Computed values

According to PBEsol, Ti₂V₃Mn intermetallic in R3̄m has a conventional cell volume (hexagonal axes, 18 atoms) of 248.6 Å³.

According to PET-OMat-S (machine-learned potential), GdRu2B2 in Fddd has a unit cell volume (40 atoms) of 582.6 Å³ and a volume per atom of 14.57 Å³.

According to r²SCAN, MgCuAs (magnesium copper arsenide) in Pnma has a cell volume of 194.5 Å³, a number of atoms in the cell of 12 and a volume per atom of 16.21 Å³.

According to r²SCAN, BiCuHfS₄ (bismuth copper hafnium sulfide) in Imma has a volume of the unit cell of 619.9 Å³ and a number of atoms in the cell of 28.

According to PBE, In₄PAs₃ in Pmm2 has a unit cell volume of 230.6 Å³ and a number of formula units Z of 1.

According to BEEF-vdW, CsCl-type HfCo has a volume of the conventional unit cell (Z = 1) of 31.94 Å³.

According to r²SCAN, Ca₂IrCu₃Sn₄ intermetallic in P4̄m2 has a unit cell volume (10 atoms) of 211.7 Å³.

At the HSE06 level, GeSi₇ in R3m shows a unit cell volume (hexagonal axes) of 490.1 Å³ and a number of formula units Z of 3.

According to PBE+SOC, NaCsTe (sodium cesium telluride) in P4/nmm has a cell volume of 274.5 Å³, a number of formula units Z of 2 and a volume per atom of 45.75 Å³.

At the r2SCAN+U level, Cu₅V₂O₁₀ (copper vanadium oxide) in P3̄m1 shows a unit cell volume (17 atoms) of 297.2 Å³ and a volume per atom of 17.48 Å³.

At the r²SCAN level, CsLiCl₂ (cesium lithium chloride) in P4/nmm shows a unit cell volume of 227.1 Å³, a number of formula units Z of 2 and a volume per atom of 28.38 Å³.

At the revTPSS level, CsRbK₄Te₂H₂ in I4/mmm shows a volume of the conventional unit cell of 679.5 Å³ and a number of atoms in the cell of 20.